DFT results

[r²SCAN] ZrMoP in Pnma: average Bader volume of Zr = 13.7 Å3, average Bader volume of Mo = 16.6 Å3, average Bader volume of P = 17.9 Å3
[r²SCAN] Fe13Pt3 in Amm2: average Bader volume of Fe = 11.4 Å3, average Bader volume of Pt = 18.1 Å3
[r2SCAN+rVV10] Rb₂MnNp₂Te₆ in C2/m: average Bader volume of Rb = 30.7 Å3, average Bader volume of Mn = 14.2 Å3, average Bader volume of Np = 22.9 Å3, average Bader volume of Te = 47.3 Å3
[r²SCAN] YPd₉Au₂ in P4/mmm: average Bader volume of Y = 12.9 Å3, average Bader volume of Pd = 16.2 Å3, average Bader volume of Au = 17.4 Å3
[r²SCAN] LiCmO2 in P21/c: average Bader volume of Li = 3.0 Å3, mean Bader volume per curium atom = 16.9 Å3, average Bader volume of O = 14.2 Å3
[r²SCAN] HfFe₄Au in F4̄3m: average Bader volume of Hf = 13.2 Å3, average Bader volume of Fe = 12.5 Å3, average Bader volume of Au = 20.4 Å3
[r²SCAN] MgRhSn in F4̄3m: average Bader volume of Mg = 6.3 Å3, average Bader volume of Rh = 28.0 Å3, average Bader volume of Sn = 25.8 Å3
[r²SCAN] Ca3Ni4Al2 in C2/m: average Bader volume of Ca = 14.7 Å3, average Bader volume of Ni = 24.2 Å3, average Bader volume of Al = 14.1 Å3
[r2SCAN+rVV10] SnP₁₅ in P1̄: average Bader volume of Sn = 25.7 Å3, average Bader volume of P = 21.1 Å3
[r²SCAN] CaAg₆In₆ in Immm: average Bader volume of Ca = 15.5 Å3, average Bader volume of Ag = 20.1 Å3, average Bader volume of In = 23.0 Å3
[r²SCAN] CaMgGa2Al2 in P-3m1: average Bader volume of Ca = 14.5 Å3, average Bader volume of Mg = 6.6 Å3, average Bader volume of Ga = 31.2 Å3, average Bader volume of Al = 18.1 Å3
[r2SCAN+rVV10] Tl₂Pb₃ThTe₆ in C2/m: average Bader volume of Tl = 30.5 Å3, average Bader volume of Pb = 28.5 Å3, average Bader volume of Th = 24.9 Å3, average Bader volume of Te = 42.2 Å3
[r²SCAN] BaCuP₂ in Cmcm: average Bader volume of Ba = 24.2 Å3, average Bader volume of Cu = 13.4 Å3, average Bader volume of P = 22.2 Å3
[r²SCAN] ZrRuAs in Pnma: average Bader volume of Zr = 13.8 Å3, average Bader volume of Ru = 17.9 Å3, average Bader volume of As = 17.8 Å3
[r²SCAN] KAgF₃ in Pnma: average Bader volume of K = 19.5 Å3, average Bader volume of Ag = 14.8 Å3, average Bader volume of F = 15.2 Å3
[r2SCAN+rVV10] K2Sb2Te3S in P1: average Bader volume of K = 22.3 Å3, average Bader volume of Sb = 29.6 Å3, average Bader volume of Te = 48.0 Å3, average Bader volume of S = 35.7 Å3
[r²SCAN] brannerite-type ZnV₂O₆ in C2/m: average Bader volume of Zn = 9.1 Å3, average Bader volume of V = 6.7 Å3, average Bader volume of O = 12.9 Å3
[r2SCAN+rVV10] Cs₂TlPbBr₆ in P2₁/c: average Bader volume of Cs = 41.1 Å3, average Bader volume of Tl = 24.5 Å3, average Bader volume of Pb = 23.7 Å3, average Bader volume of Br = 41.7 Å3
[r²SCAN] LaZnSbO in P4/nmm: average Bader volume of La = 20.6 Å3, average Bader volume of Zn = 16.0 Å3, average Bader volume of Sb = 35.3 Å3, average Bader volume of O = 13.9 Å3
[r²SCAN] La2Nb3Si4 in P21/c: average Bader volume of La = 20.7 Å3, average Bader volume of Nb = 17.0 Å3, average Bader volume of Si = 20.9 Å3
[r2SCAN+rVV10] ordered Cs₀.₅Rb₀.₅AsS₂ in C2: average Bader volume of Cs = 38.9 Å3, average Bader volume of Rb = 30.7 Å3, average Bader volume of As = 24.3 Å3, average Bader volume of S = 33.2 Å3
[r²SCAN] Sc₄Mg₃In in I4/mmm: average Bader volume of Sc = 16.6 Å3, average Bader volume of Mg = 23.8 Å3, average Bader volume of In = 44.6 Å3
[r²SCAN] MgAu₅ in C2/m: average Bader volume of Mg = 5.7 Å3, average Bader volume of Au = 19.8 Å3
[r2SCAN+rVV10] Rb₂ZnSnTe₄ in I4̄2m: average Bader volume of Rb = 26.9 Å3, average Bader volume of Zn = 17.0 Å3, average Bader volume of Sn = 24.5 Å3, average Bader volume of Te = 45.4 Å3
[r2SCAN+rVV10] ordered Cs₁.₅K₀.₅HgCl₄ in P3̄m1: average Bader volume of Cs = 41.5 Å3, average Bader volume of K = 18.8 Å3, average Bader volume of Hg = 25.2 Å3, average Bader volume of Cl = 36.5 Å3
[r2SCAN+rVV10] HgNiPaSe₃ in P1̄: average Bader volume of Hg = 38.1 Å3, average Bader volume of Ni = 13.4 Å3, average Bader volume of Pa = 19.8 Å3, average Bader volume of Se = 30.6 Å3
[r²SCAN] Y₄AlSi₃ in Pmm2: average Bader volume of Y = 17.3 Å3, average Bader volume of Al = 23.9 Å3, average Bader volume of Si = 29.2 Å3
[r²SCAN] Ti₂Ga₃Al₄ in C2/m: average Bader volume of Ti = 11.7 Å3, average Bader volume of Ga = 19.1 Å3, average Bader volume of Al = 15.3 Å3
[r²SCAN] BiZrSi₂O₈ in I4̄m2: average Bader volume of Bi = 13.4 Å3, average Bader volume of Zr = 9.8 Å3, average Bader volume of Si = 2.9 Å3, average Bader volume of O = 13.8 Å3
[r²SCAN] NbRuSi in Pnma: average Bader volume of Nb = 13.7 Å3, average Bader volume of Ru = 17.4 Å3, average Bader volume of Si = 13.1 Å3
[r2SCAN+rVV10] Pu₂OBr₈ in Immm: average Bader volume of Pu = 17.8 Å3, average Bader volume of O = 15.4 Å3, average Bader volume of Br = 38.4 Å3
[r²SCAN] Sr₂Pt₃AgSi₄ in P4̄m2: average Bader volume of Sr = 16.9 Å3, average Bader volume of Pt = 25.3 Å3, average Bader volume of Ag = 19.1 Å3, average Bader volume of Si = 14.5 Å3